First-principles data

[r²SCAN+rVV10] Sr4InN in Cmcm: avg. Bader vol. (Sr) = 25.2 Å³, avg. Bader vol. (In) = 73.5 Å³, avg. Bader vol. (N) = 21.9 Å³
[DFT (PBEsol)] Fe2Ir2Pd3 in No. 160: V/N = 13.6 Å³/atom
[DFT-LDA] CsRbNaAlH6 in F-43m (remark: doubtful: it includes the strain energy of another functional's geometry): formation energy referenced to the Fm-3m phases of Rb2NaAlH6 and Cs2NaAlH6 = 3.660 meV per atom
[r²SCAN + spin-orbit coupling] PbUO4 in Pbcm, electrons (remark: The undoped crystal's own electrons and holes change the coefficient by 10 μV/K or more up to 10¹⁸ per cm³ at 900 K, and the second set's often at heavier doping and lower temperature too. Those values hang on the gap, and on giving electrons and holes the same relaxation time. r2SCAN usually makes a gap too narrow. HSE06 gives these bands a gap of 2.77 eV; The electrons are so heavy that they may hop rather than move in bands, which the calculation assumes): thermoelectric power (TEP) at 600 K with doping of 1e+18 per cubic centimetre = -804 μV/K, thermoelectric power (TEP) at 600 K with doping of 1e+19 per cubic centimetre = -606 μV/K, thermoelectric power (TEP) at 600 K with doping of 1e+20 per cubic centimetre = -407 μV/K, thermoelectric power (TEP) at 600 K with doping of 1e+21 per cubic centimetre = -208 μV/K
[r2SCAN meta-GGA] Sn(AsO4)F in No. 62: elastic stiffness C11 = 162 GPa, elastic stiffness C12 = 26.6 GPa, elastic stiffness C13 = 22.4 GPa, elastic stiffness C22 = 264 GPa, elastic stiffness C23 = 33.6 GPa, elastic stiffness C33 = 40.6 GPa
[HSE06 hybrid DFT] Co4PdCu in No. 174: magnetization M = 1.37 μB per atom
[r2SCAN meta-GGA] Be2Hg2STe3 in No. 25: hole effective mass m_h* harmonically averaged over directions = 0.183 m0
[r²SCAN+rVV10] CsAgCmSe3 in Cmcm: Cm-site μ_spin magnitude (incl. SO coupling) = 6.46 μ_B, unsigned on-site spin magnetic moment (Se, w/ SOC) = 0.16 μ_B, total m_s (with SOC) = 5.91 μB per formula unit
[PET-OMat-S (machine-learned potential)] Y2PdTe in No. 160: V/N = 27.6 Å³/atom
[r²SCAN+rVV10] FrRb2At3 in No. 164: electric field gradient V_zz at Fr = -6.15 ×10²¹ V/m², electric field gradient asymmetry η at the francium nucleus = 0.00, electric field gradient V_zz at Rb = 0.46 ×10²¹ V/m², electric field gradient asymmetry η at the rubidium nucleus = 0.00, Rb NQCC (absolute value) = 1.47 MHz, highest Rb NQR frequency = 0.737 MHz
[r2SCAN meta-GGA] Mg2SnS4 in I-42m, +2.4% biaxial strain in the (100) plane: calculated direct band gap = 2.960 eV; vs observed: unstrained Mg2SnS4 (orthorhombic, Pnma): band gap = 2.05 eV (approximate)
[r²SCAN+D3(BJ)] CuClI in No. 2: ΔH_f = -0.54 eV per atom
[r2SCAN meta-GGA] PbCdOCl2 in No. 14: α_e = 3.55, electron polaron binding energy E_p = 104 meV, polaron-renormalized electron effective mass = 1.8 m0, dimensionless Fröhlich hole–phonon coupling constant = 7.43, mean longitudinal optical phonon energy = 28 meV
[r2SCAN meta-GGA] D019 MoCo3 in P63/mmc, Sn substituting for Co, 1 in 18 (remark: doubtful): lattice parameter a = 5.123 Å, c-axis length = 4.173 Å, mean dopant-site bond length (CN = 12) = 2.642 Å, change in average atomic volume = 4.125 %
[r2SCAN meta-GGA] Ti2GeSiO8 in I-4, on the lattice of Hf2GeSiO8: ⟨d_NN⟩ = 1.795 Å, mean bond length between the Ti site and its 8 nearest neighbours = 2.169 Å
[r²SCAN+rVV10 shifted to the HSE06 gap] C6H4Cl2CuN2S in No. 11: calculated optical absorption onset relative to E_g = 0.23 eV, threshold energy for direct absorption of 10 per micrometer = 3.92 eV, α_dir(589 nm) = 0.00 per μm, ideal solar conversion efficiency of a 0.5 micron thick PV cell without phonon-assisted absorption = 7.3 %
[r2SCAN meta-GGA] NiPd2Ga8 in No. 12: Ni 3d contribution to N(E_F) in states per eV per Ni atom = 0.24, Pd 4d contribution to N(E_F) in states per eV per Pd atom = 0.15, Ga 4s contribution to N(E_F) in states per eV per Ga atom = 0.072, Ga 4p contribution to N(E_F) in states per eV per Ga atom = 0.20
[r²SCAN with HSE06 band edges] PtS in P42/mmc, interstitial Pt, in the growth that favours it most (remark: further charges may be stable): E_f(q = +2, E_F = E_VBM) = 2.42 eV, E_f(q = +1, E_F = E_VBM) = 2.88 eV, E_f(q = 0, E_F = E_VBM) = 3.94 eV
[r²SCAN + spin-orbit coupling] Nb4FeNi in No. 124: magnetocrystalline anisotropy K = -0.99 MJ/m³, anisotropy energy E_ani = -0.58 meV per magnetic atom, μ₀M_spin = 0.11 T
[HSE06 hybrid DFT] C24H18CuN2O8(1 0 0) surface in No. 2, H (out of C2H2) termination above O, C, 2 H (out of CH2), a half layer of C, C (out of CH2), O, C2H (out of C2H2) and C2O, from the bulk band edges: VBM depth below vacuum = 6.17 eV
[r2SCAN meta-GGA] ordered In0.8Al0.2N in No. 160: lattice parameter a = 3.442 Å, c-axis length = 42.52 Å, ρ = 6.352 g/cm^3, ⟨d_NN⟩ = 2.074 Å
[r2SCAN meta-GGA] SrPdIn2(1 7 0) surface in No. 63: E_surf = 0.73 J/m2
[r²SCAN+rVV10] FeIn2Te3Se in No. 1: DOS effective mass m_d* of the conduction band = 1.6 m0, conduction band effective density of states N_c at 300 K = 5.2e+19 cm^-3, splitting between the lowest CB and the next like-spin CB = 0.36 eV, effective mass of holes = 3.3 m0, valence band DOS mass = 3.9 m0, valence-band effective DOS at 300 K = 2e+20 cm^-3
[r2SCAN meta-GGA] Na2SrMg2Ge2 in No. 166: calculated Kane energy at the minimum direct band gap = 4.44 eV
[r2SCAN meta-GGA] Cs2Na(CO3)2 in No. 166: logarithmic volume derivative of the magnetic moment = 0.05, modulus of hydrostatic compression = 22.7 GPa
[r2SCAN meta-GGA] CsTaN2 in I-42d, (301) surface: E_surf = 1.60 J/m2
[HSE06+BSE] AlBN2 in P-4m2, -1% biaxial strain in the (001) plane: refractive index n at 589 nm with electron-hole interaction = 2.131
[r²SCAN+rVV10] C4H8F2O6Pb2S2 in No. 15: electric field gradient V_zz at Pb = 7.82 ×10²¹ V/m², electric field gradient asymmetry η at the lead nucleus = 0.57, electric field gradient V_zz at S = -2.97 ×10²¹ V/m², electric field gradient asymmetry η at the sulfur nucleus = 0.13, S NQCC (absolute value) = 4.98 MHz, highest S NQR frequency = 2.50 MHz
[r2SCAN meta-GGA] MgBeSe2 in No. 122: CBM effective mass = 0.38 m0
[r²SCAN+U] Sr10Fe5WMo4O30 in P-1: bulk/shear modulus ratio = 2.57, longitudinal elastic wave velocity (v_l) = 6.42 km s⁻¹, transverse speed of sound = 3.25 km s⁻¹, average speed of sound = 3.65 km s⁻¹, Debye temperature = 469 K, amorphous limit of the lattice thermal conductivity = 1.3 W m⁻¹ K⁻¹
[r²SCAN+rVV10] KLaSiTe4 in P21: calculated energy band gap = 1.59 eV
[AMSET without the carriers' screening of phonons (r²SCAN's bands fitted to HSE06's, with spin-orbit coupling)] Zr2N2Se in No. 194: ratio of POP to total scattering rate for holes in the pristine crystal at T = 600 K = 97 %, best-to-worst-axis S²σ ratio at 600 K from AMSET, at the hole concentration that maximises the best-axis S²σ = 13.3, AMSET best-axis power factor S²σ at optimal hole doping at 600 K = 12.2 μW/(cm K²), σ (p = 10¹⁹ cm⁻³, 600 K, AMSET) = 40 S/cm, AMSET carrier mobility at a p-type doping level of 10¹⁹ cm⁻³ and T = 600 K = 25 cm² V⁻¹ s⁻¹